Calculated properties

At the PBEsol level, Ti2PtPdGa2 in P-6m2 (remark: without LO-TO splitting) shows an ω_max(Γ) of 294 1/cm.
At the r2SCAN level, LiHoW2O8 in P2/c shows a 44 component of the elastic stiffness tensor in Voigt notation of 24.4 GPa, a 55 component of the elastic stiffness tensor in Voigt notation of 40.1 GPa, a 66 component of the elastic stiffness tensor in Voigt notation of 57.6 GPa, a 15 component of the elastic stiffness tensor in Voigt notation of -5.9 GPa, a 25 component of the elastic stiffness tensor in Voigt notation of 36.8 GPa and a 35 component of the elastic stiffness tensor in Voigt notation of 0.7 GPa.
According to r2SCAN+U, GaNa2NiO4 in P2/m has a hull distance of 21 meV/atom and a density of 4.92 g/cm³.
According to r2SCAN, Al4As2O9 in Pbam has a modulus of rigidity (G) of 81.0 GPa, a modulus of elasticity in tension of 199 GPa, a Poisson ratio of 0.23, a density of 3.95 g/cm³, a bulk modulus of 121 GPa and a universal anisotropy index A^U of 0.45.
According to HSE06, as a correction to r2SCAN, a (100)-oriented surface of Ca3Mo2O7 in Cmc2_1 has an E_vac − EC (HSE06) of 1.30 eV and a surface ionization energy I from DFT-HSE06 of 2.85 eV.
At the r2SCAN+rVV10 level, I6In2PrTl in R3 shows a shortest Pr–I bond length of 3.12 Å, a shortest Tl–I bond length of 3.40 Å and a shortest In–I bond length of 3.42 Å.
At the r2SCAN level, Ra3HgTa2O9 in P-3m1 shows a VB1–VB2 splitting of 0.00 eV.
According to r2SCAN and r2SCAN+rVV10, potassium calcium bromide in Pnma has an electronic part of the relative permittivity (εel) of 2.88, an ionic part of the relative permittivity of 3.66, a refractive index (RI) of 1.70, a linear birefringence of 0.009, a sub-gap reflectivity R of 0.067 and an optical polarizability of 14.9 Å³ per formula unit.